Calculated properties

| Formula | Space group | Case | Functional | Remark | Result |
|---|---|---|---|---|---|
| orthorhombic ZnSiN$_{2}$ (010) with an orthorhombic MgGeN$_{2}$ (010) overlayer | - | - | r²SCAN+rVV10 | - | separation work 4.70 J/m²; shortest interfacial contact distance 1.74 Å; potential step due to the interface dipole -0.944 eV |
| Sr$_{2}$Ba$_{2}$As$_{2}$O | #139 | conduction-band electrons | r²SCAN + spin-orbit coupling | The undoped crystal's own electrons and holes change the coefficient by 10 μV/K or more up to 10¹⁸ per cm³ at 900 K, and the second set's often at heavier doping and lower temperature too. Those values hang on the gap, and on giving electrons and holes the same relaxation time. r2SCAN usually makes a gap too narrow. HSE06 gives these bands a gap of 1.07 eV | maximum power factor divided by relaxation time at room temperature 2.7 ×10¹⁰ W/(m K² s); maximum power factor divided by relaxation time at 600 K 7.2 ×10¹⁰ W/(m K² s); maximum power factor divided by relaxation time at 900 K 12 ×10¹⁰ W/(m K² s) |
| beta-Ga2O3 | C2/m | Zn on Ga's site next to a vacancy of O | HSE06 hybrid DFT | - | E$_{b}$ for Fermi level at the host's own trapped hole's level (> 0 is attractive) 0.14 eV; E$_{b}$ for Fermi level in the middle of the gap (> 0 is attractive) 1.31 eV; E$_{b}$ for Fermi level at the conduction band minimum (> 0 is attractive) 0.51 eV; E$_{b}$ for neutral pair from neutral constituents (> 0 is attractive) 2.10 eV |
| BaHf$_{4}$P$_{6}$O$_{24}$ | #148 | T/K = 300 | r2SCAN meta-GGA | - | median phonon group velocity (heat-carrying modes) 2.3 km s⁻¹ |